DFT results

Calculations on tetragonal BaFe5O15Sr4 (space group P4/mmm) with r2SCAN+U yield a vibrational entropy (50 K) of 28 J/(mol K), a vibrational entropy (100 K) of 130 J/(mol K), a vibrational entropy (200 K) of 368 J/(mol K), a vibrational entropy (298 K) of 565 J/(mol K), a vibrational entropy (600 K) of 962 J/(mol K) and a vibrational entropy (1000 K) of 1272 J/(mol K).
With r2SCAN, we obtain for orthorhombic CoPdRh (space group Cmcm) an energy above hull of 20 meV/atom, a cohesive energy of 4.76 eV/atom, a states at Fermi level of 0.67 per eV per atom, an unenhanced Sommerfeld coefficient of 4.77 mJ/(mol K²) and a density of 11.04 g/cm³.
With r2SCAN, we obtain for monoclinic Ir3P2Sr (space group C2/m) an energy above hull of 138 meV/atom, a cohesive energy of 5.72 eV/atom, a states at Fermi level of 0.35 per eV per atom, an unenhanced Sommerfeld coefficient of 4.98 mJ/(mol K²), a density of 12.34 g/cm³ and a formation energy with spin-orbit coupling of -0.702 eV/atom.
With r2SCAN, we obtain for monoclinic Ba2GaPt2Sn3 (space group Cm) an energy above hull of 17 meV/atom, a cohesive energy of 4.32 eV/atom, a states at Fermi level of 0.38 per eV per atom, an unenhanced Sommerfeld coefficient of 7.20 mJ/(mol K²), a density of 8.51 g/cm³ and a formation energy with spin-orbit coupling of -0.796 eV/atom.
Calculations on rhombohedral Ag2FePd4 (space group R-3m) with r2SCAN yield an energy above hull of 63 meV/atom, a cohesive energy of 3.89 eV/atom, a states at Fermi level of 0.61 per eV per atom, an unenhanced Sommerfeld coefficient of 10.01 mJ/(mol K²) and a density of 10.87 g/cm³.
With r2SCAN, we obtain for rhombohedral Co4GaGeTi2 (space group R-3m) an energy above hull of 4 meV/atom, a cohesive energy of 4.88 eV/atom, a states at Fermi level of 0.33 per eV per atom, an unenhanced Sommerfeld coefficient of 6.24 mJ/(mol K²) and a density of 8.07 g/cm³.
Calculations on trigonal Mg3Ni8Zr (space group P3m1) with r2SCAN yield an energy above hull of 18 meV/atom, a cohesive energy of 4.26 eV/atom, a states at Fermi level of 0.72 per eV per atom, an unenhanced Sommerfeld coefficient of 20.3 mJ/(mol K²) and a density of 6.76 g/cm³.
With r2SCAN, we obtain for Y2PdGa (space group Amm2) an energy above hull of 46 meV/atom, a cohesive energy of 4.59 eV/atom, a states at Fermi level of 0.67 per eV per atom, an unenhanced Sommerfeld coefficient of 6.28 mJ/(mol K²) and a density of 6.37 g/cm³.
With PBEsol+DMFT, we obtain for Nb2CrCo (space group P4/mmm) an electronic heat capacity coefficient γ of 13.148 mJ/(mol K²).
Calculations on monoclinic Cs2F6NaV (space group C2/m) with r2SCAN+U yield an isochoric heat capacity (50 K) of 70 J/(mol K), an isochoric heat capacity (100 K) of 135 J/(mol K), an isochoric heat capacity (200 K) of 198 J/(mol K), an isochoric heat capacity (298 K) of 222 J/(mol K), an isochoric heat capacity (600 K) of 242 J/(mol K) and an isochoric heat capacity (1000 K) of 247 J/(mol K).
With PBEsol+DMFT, we obtain for trigonal AlCo2Ge2 (space group P-3m1) an electronic heat capacity coefficient γ of 4.550 mJ/(mol K²).
Calculations on rhombohedral Cu2La2Zn15 (space group R-3m) with r2SCAN yield an energy above hull of 34 meV/atom, a cohesive energy of 2.26 eV/atom, a states at Fermi level of 0.38 per eV per atom, an unenhanced Sommerfeld coefficient of 16.9 mJ/(mol K²) and a density of 7.55 g/cm³.
Calculations on monoclinic Al3Ga2Y2 (space group C2/m) with r2SCAN yield an energy above hull of 60 meV/atom, a cohesive energy of 4.07 eV/atom, a states at Fermi level of 0.40 per eV per atom, an unenhanced Sommerfeld coefficient of 6.58 mJ/(mol K²) and a density of 4.73 g/cm³.
Calculations on cubic MnRuSiTa (space group F-43m) with r2SCAN yield an energy above hull of 83 meV/atom, a cohesive energy of 6.02 eV/atom, a states at Fermi level of 0.013 per eV per atom, an unenhanced Sommerfeld coefficient of 0.12 mJ/(mol K²), a density of 11.43 g/cm³ and a formation energy with spin-orbit coupling of -0.481 eV/atom.
Calculations on trigonal MoS4Se4Sn3 (space group P3m1) with PBEsol+DMFT yield an electronic heat capacity coefficient γ of 12.42 mJ/(mol K²).
Calculations on the (001) surface plane of tetragonal GeVY (space group P4/nmm) (7.6-Å-thick slab) with PBEsol+DMFT yield an electronic heat capacity coefficient γ of 10.392 mJ/(mol K²).
Calculations on rhombohedral H6PtPu (space group R-3m) with r2SCAN yield an energy above hull of 0.0 meV/atom, a cohesive energy of 3.24 eV/atom, a states at Fermi level of 0.24 per eV per atom, an unenhanced Sommerfeld coefficient of 4.48 mJ/(mol K²), a density of 9.85 g/cm³ and a formation energy with spin-orbit coupling of -0.346 eV/atom.
With r2SCAN, harmonic, we obtain for cubic Ir3Ni (space group Pm-3m) (element: Ni) a ratio of the lowest phonon gap's upper edge to its lower (1 if there is no gap) by r2SCAN of 1, a zero-point energy by r2SCAN of 28.2 meV per atom, a vibrational entropy at 298 K by r2SCAN of 138.4 J/(mol K), a mean frequency of Ni's vibrations by r2SCAN of 200 cm⁻¹, a mean force constant of Ni by r2SCAN of 141 N/m and a root-mean-square displacement of Ni along one axis at 0 K by r2SCAN of 0.0386 Å.
With r2SCAN, we obtain for trigonal Ca2MgS3 (space group P-3m1) a lowest optical phonon at the zone centre (negative if imaginary) of 128.1 cm⁻¹, a mean linear thermal expansion coefficient at 300 K of 13.99 10⁻⁶/K, a thermal expansion coefficient across the c axis at 300 K of 14.26 10⁻⁶/K, a thermal expansion coefficient along the c axis at 300 K of 13.44 10⁻⁶/K, a mean Grüneisen parameter at 300 K of 1.570 and a heat capacity at constant pressure at 300 K of 139.68 J/(mol K).
With r2SCAN, we obtain for CaRhRuO6 (space group P-31c) a vibrational entropy (50 K) of 12.6 J/(mol K), a vibrational entropy (100 K) of 43.2 J/(mol K), a vibrational entropy (200 K) of 113.4 J/(mol K), a vibrational entropy (298 K) of 174.6 J/(mol K), a vibrational entropy (600 K) of 310.5 J/(mol K) and a vibrational entropy (1000 K) of 420.3 J/(mol K).
With r2SCAN, we obtain for monoclinic Na2PaPuS4 (space group P2/m) an energy above hull of 35 meV/atom, a cohesive energy of 4.78 eV/atom, a states at Fermi level of 0.32 per eV per atom, an unenhanced Sommerfeld coefficient of 6.08 mJ/(mol K²), a density of 5.74 g/cm³ and a formation energy with spin-orbit coupling of -1.817 eV/atom.
Calculations on Y2IrTe (space group R3m) with r2SCAN+rVV10 yield an energy above hull of 107 meV/atom, a cohesive energy of 5.84 eV/atom, a states at Fermi level of 0.64 per eV per atom, an unenhanced Sommerfeld coefficient of 6.04 mJ/(mol K²), a density of 7.83 g/cm³ and a formation energy with spin-orbit coupling of -1.114 eV/atom.
With r2SCAN, we obtain for tetragonal S8Zr21 (space group I4/m) an energy above hull of 12 meV/atom, a cohesive energy of 5.96 eV/atom, a states at Fermi level of 0.72 per eV per atom, an unenhanced Sommerfeld coefficient of 49.0 mJ/(mol K²) and a density of 6.28 g/cm³.
Calculations on L12 Rh3Ta (space group Pm-3m) with PBEsol+DMFT yield an electronic heat capacity coefficient γ of 5.356 mJ/(mol K²).
With r2SCAN+rVV10, harmonic, we obtain for Ba2Nb2O7 (space group Cmc21) a ratio of the lowest phonon gap's upper edge to its lower (1 if there is no gap) by r2SCAN of 1.04, a zero-point energy by r2SCAN of 60.3 meV per atom and a vibrational entropy at 298 K by r2SCAN of 252 J/(mol K).
Calculations on rhombohedral La3Pt2 (space group R-3) with r2SCAN yield an energy above hull of 11 meV/atom, a cohesive energy of 5.68 eV/atom, a states at Fermi level of 0.89 per eV per atom, an unenhanced Sommerfeld coefficient of 10.45 mJ/(mol K²), a density of 9.59 g/cm³ and a formation energy with spin-orbit coupling of -1.032 eV/atom.
Calculations on monoclinic O4SnTi (space group Cm) with r2SCAN yield an isochoric heat capacity (50 K) of 11.4 J/(mol K), an isochoric heat capacity (100 K) of 39.0 J/(mol K), an isochoric heat capacity (200 K) of 84.6 J/(mol K), an isochoric heat capacity (298 K) of 110.4 J/(mol K), an isochoric heat capacity (600 K) of 137.4 J/(mol K) and an isochoric heat capacity (1000 K) of 145.2 J/(mol K).
Calculations on Ta4CoAl3 (space group Cm) with PBEsol+DMFT yield an electronic heat capacity coefficient γ of 22.920 mJ/(mol K²).
Calculations on orthorhombic YZn3 (space group Cmcm) with r2SCAN yield an energy above hull of 54 meV/atom, a cohesive energy of 2.49 eV/atom, a states at Fermi level of 0.43 per eV per atom, an unenhanced Sommerfeld coefficient of 4.08 mJ/(mol K²) and a density of 6.44 g/cm³.
With PBEsol+DMFT, we obtain for the (010) surface plane of orthorhombic AsCoMg (space group Pnma) (5.9-Å-thick slab) an electronic heat capacity coefficient γ of 10.641 mJ/(mol K²).
Calculations on orthorhombic potassium hypochromate (K3CrO4) (space group Fmm2) with r2SCAN+U yield a vibrational entropy (50 K) of 23.2 J/(mol K), a vibrational entropy (100 K) of 73.6 J/(mol K), a vibrational entropy (200 K) of 157.6 J/(mol K), a vibrational entropy (298 K) of 219.2 J/(mol K), a vibrational entropy (600 K) of 343.2 J/(mol K) and a vibrational entropy (1000 K) of 440.8 J/(mol K).
With PET-MAD, harmonic, at constant volume, on a structure that the potential relaxed and DFT didn't, we obtain for SrAu5Al2As (space group Pmmn) a harmonic heat capacity at 298 K by a learned potential of 216.0 J/(mol K).